Calculated properties

Ni5S8 [F-43m] | r2SCAN (remark: metallic, and in good metals electrons carry most of the heat) | Pugh's ratio B/G 2.34 | longitudinal wave velocity 5.61 km s⁻¹ | S-wave velocity VS 2.93 km s⁻¹ | average sound velocity 3.28 km s⁻¹ | Debye characteristic temperature 388 K | minimum lattice thermal conductivity κ_min 1.0 W m-1 K-1
CuMnO8Pa2 [P1] | r2SCAN shifted to the HSE06 gap | static refractive index n(0) 2.39 | ε∞ 5.73 | n at 589 nm 2.52 | long-wavelength birefringence 0.100 | optical birefringence at 589 nm 0.119 | νd 13
AuSn (10-10)/AlInN2 (010) [wurtzite (10-10)] | r2SCAN+rVV10 (remark: this method failed a lab check: work of separation) | ideal work of separation 1.86 J/m^2
CaSr2Te3 [P-3m1] | r2SCAN+rVV10 | energy above the hull (EAH) 6 meV/atom | cohesive energy (E_coh) 4.27 eV atom⁻¹ | theoretical density 4.69 g/cc | formation enthalpy with spin-orbit coupling -1.988 eV atom⁻¹
RuZnZr2 [P4/mmm], Ir incorporated on the Ru sublattice, 1 out of 8 | PBEsol | substitutional energy -0.4 eV
Cr4CuInS8 [F-43m] | r2SCAN | mean combined spin moment of each Cr atom and the polarization it induces 3 μ_B
Ba4Nb3O12V [Im-3m] | HSE06 | calculated bandgap Eg for a single spin orientation 1.48 eV
GeSi5C2 [Amm2], at 1.5 GPa | TPSS | mean density of states in a window of roughly ±0.2 eV centred on EF 0.128 states/eV per atom